Computed values

According to HSE06+D3(BJ), C14H12N2S4 [P-1] (remark: doubtful) has a mean electron mass of 2.17 electron masses.
According to r2SCAN, Li2CaHgCl6 [R3] has an energy of formation of -1.86 eV per atom.
At the r2SCAN+rVV10 level, potassium chromium tin selenide (KCrSnSe4) [Pm] shows an electrons per atom (filled shells, Sn 5p) of 2.1, an electrons per atom (filled shells, Se 4p) of 4.7 and a band centre from the valence band top (filled shells, Se 4p) of -2.15 eV.
According to r2SCAN, Na2O5Te2 [C2/c] has a gap slope with pressure of -63.2 meV/GPa, a calculated gap slope with log volume of 2.07 eV, a calculated least direct gap slope with log volume of 2.20 eV and a hydrostatic bulk modulus of 32.8 GPa.
According to r2SCAN, hafnium nickel silicide (HfNiSi2) [P4/nmm] has a calculated band gap of 0.00 eV.
At the r2SCAN+rVV10 level, Ge2Se3Sn [P2_1/m] shows a hole density of states mass of 0.45 m_e, an effective density of valence states at 300 K of 7.5e+18 per cm³ and a distance to the next valence band of 0.32 eV.
According to r2SCAN, yttrium scandium germanide (Y2ScGe2) [P4/mbm] has an electrons per atom (filled shells, Y 4d) of 2.1, a band centre from the Fermi level (filled shells, Y 4d) of -2.03 eV, an electrons per atom (filled shells, Sc 3d) of 1.6, a band centre from the Fermi level (filled shells, Sc 3d) of -1.43 eV, an electrons per atom (filled shells, Ge 4s) of 1.3 and a band centre from the Fermi level (filled shells, Ge 4s) of -8.66 eV.
According to r2SCAN, the neutral Vac_In defect in silver indium tin selenide (AgInSnSe4) [I-4] (In-rich regime) has a defect formation energy of 3.58 eV.